Calculated properties

We ran r²SCAN+rVV10 on Tl3Y2SbSe6 (space group C2/m) and found that its volume of the unit cell is 684.0 Å³, its number of atoms in the cell is 24 and its volume per atom is 28.50 Å³.
When Pt2CuAg (space group No. 166) is calculated with PBEsol, the unit cell volume (hexagonal axes) is 174.1 Å³ and the number of atoms in the cell is 12.
We ran MACE-MPA-0 (machine-learned potential) on Pb2CuHgO4 (space group No. 123) and found that its unit cell volume (8 atoms) is 136.5 Å³.
We ran PBEsol on CuScGaTe4 (space group P222) and found that its volume of the conventional unit cell is 214.4 Å³, its number of formula units Z is 1 and its volume per atom is 30.62 Å³.
When MgHf(BO3)2 (space group No. 148) is calculated with r2SCAN, the volume of the unit cell (hexagonal axes) is 294.0 Å³ and the number of formula units Z is 3.
When VBO4 (space group No. 20) is calculated with r2SCAN, the volume of the conventional unit cell (Z = 4) is 329.5 Å³.
When MgAu8Zn2 (space group C2/m) is calculated with r2SCAN, the conventional cell volume is 370.0 Å³ and the number of atoms in the cell is 22.
We ran r²SCANh on chalcopyrite lithium aluminum telluride and found that its volume of the conventional unit cell (16 atoms) is 480.6 Å³ and its volume per atom is 30.04 Å³.
We ran PBEsol on Ir5Au (space group Cmmm) and found that its conventional cell volume (Z = 2) is 174.6 Å³.
We ran r2SCAN on Sn4HgSe5 (space group No. 139) and found that its unit cell volume is 529.9 Å³, its number of formula units Z is 2 and its volume per atom is 26.49 Å³.
When SnPb4S5 (space group No. 166) is calculated with MACE-MPA-0 (machine-learned potential), the unit cell volume (hexagonal axes, 30 atoms) is 803.4 Å³.
When Co2Al5 (space group No. 194) is calculated with B3LYP, the unit-cell volume (28 atoms) is 384.2 Å³ and the volume per atom is 13.72 Å³.